[MACE-MPA-0 (machine-learned potential)] A15 Mo3Sn (Pm-3n, No. 223): unit-cell volume = 133.0 Å³, number of formula units Z = 2
[DFT-PBEsol] Cd4 S1 Te3 (P-43m, No. 215): unit cell volume (8 atoms) = 254.1 Å³
[DFT (LDA)] MoReS4 (Cm): conventional cell volume (Z = 2) = 199.6 Å³, volume per atom = 16.63 Å³
[GFN1-xTB (tight binding)] NbMoS4 (R3m) (remark: doubtful: it relaxed to a cell whose proportions differ from the given one's by over 8%): volume of the unit cell (hexagonal axes) = 302.0 Å³, number of atoms in the cell = 18, volume per atom = 16.78 Å³
[vdW-DF3-opt2] IrPt3 (Cmmm): unit-cell volume (8 atoms) = 120.4 Å³
[r²SCAN+rVV10] As5 La3 Mo1 (Pnma, No. 62): unit cell volume (36 atoms) = 933.8 Å³
[HISS] B1 Mn2 Ta1 (Cmcm, No. 63): unit cell volume (16 atoms) = 173.7 Å³, volume per atom = 10.86 Å³
[DFT-PBEsol] Au1 Sn1 (P-6m2, No. 187): cell volume V (Z = 1) = 47.21 Å³
[r²SCAN+U] MgMnIrO6 (P-31c): cell volume V = 176.6 Å³, number of atoms in the cell = 18
[vdW-DF-cx+U] Y2C (R-3m): cell volume V (hexagonal axes) = 201.0 Å³, number of formula units Z = 3
[DFT (r2SCAN)] Na1 S5 Tl1 (Cm, No. 8): cell volume = 354.2 Å³, number of formula units Z = 2
[DFT-PBE] Cu3 Ir1 Ni2 (P3m1, No. 156): unit-cell volume (Z = 1) = 73.99 Å³
[DFT (r2SCAN)] Ag2 Ge1 Hg1 S3 Te1 (Cm, No. 8): volume of the unit cell (Z = 2) = 399.6 Å³
[vdW-DF] beta-tin Ge (I4_1/amd, No. 141): unit-cell volume = 87.19 Å³, number of atoms in the cell = 4
[r²SCAN+rVV10] Cd3 Se2 Te3 Zn2 (Imm2, No. 44): volume of the unit cell = 586.7 Å³, number of formula units Z = 2, volume per atom = 29.33 Å³
[DFT (r2SCAN)] LuYHg2 (Fm-3m): conventional cell volume = 393.1 Å³, number of formula units Z = 4, volume per atom = 24.57 Å³
[PET-OMat-S (machine-learned potential)] Al2 Ba1 Ir1 Rh1 (I-4m2, No. 119): volume of the conventional unit cell (Z = 2) = 215.3 Å³
[MS2] Co1 Ru1 Sc2 (Fm-3m, No. 225): volume of the conventional unit cell = 250.6 Å³, number of formula units Z = 4
[DFT-PBE] AlB2-type VB2: unit cell volume (3 atoms) = 23.68 Å³, volume per atom = 7.893 Å³
[r²SCAN+rVV10] As1 Ge1 In1 (Imm2, No. 44): conventional cell volume (Z = 4) = 315.7 Å³, volume per atom = 26.31 Å³
[DFT (r2SCAN)] Ho4NiGa12 (Im-3m): volume of the unit cell (Z = 2) = 607.9 Å³
[r²SCAN+U] Cl2 Co1 (Fd-3m, No. 227): volume of the unit cell (Z = 16) = 1030 Å³, volume per atom = 21.46 Å³
[DFT (LDA)] In1 O7 Sc1 Si2 (C2, No. 5): unit-cell volume = 253.3 Å³, number of atoms in the cell = 22, volume per atom = 11.51 Å³
[hybrid DFT (HSE06)] O4 Sn1 Sr2 (P4_2/ncm, No. 138): unit cell volume (28 atoms) = 415.2 Å³, volume per atom = 14.83 Å³
[r²SCAN+rVV10] Ba1 C1 Cr1 (P4/nmm, No. 129): unit cell volume (Z = 2) = 133.0 Å³
[r²SCAN+rVV10] C14H10CdN6O6 (C2/c, No. 15): unit cell volume = 1587 Å³, number of formula units Z = 4, volume per atom = 10.72 Å³
[DFT (r2SCAN)] Cu3 Rh6 Si1 Sn2 (Immm, No. 71): conventional cell volume (24 atoms) = 332.7 Å³
[PET-OMat-S (machine-learned potential)] Mg1 Pt2 Sc1 Sr1 (I-4m2, No. 119): cell volume V = 228.1 Å³, number of atoms in the cell = 10, volume per atom = 22.81 Å³
[DFT-PBEsol] Ba1 In2 (Imma, No. 74): unit-cell volume (Z = 4) = 373.9 Å³
[DFT (r2SCAN)] Co3 Ni1 Y2 (C2/c, No. 15): volume of the unit cell (24 atoms) = 370.3 Å³, volume per atom = 15.43 Å³
[DFT (LDA)] BaSrSe2O6 (R-3): unit-cell volume (hexagonal axes) = 501.1 Å³, number of formula units Z = 3
[PET-MAD-S 1.6 (machine-learned potential)] Si2 Sn1 (Pm, No. 6): conventional cell volume = 295.5 Å³, number of atoms in the cell = 12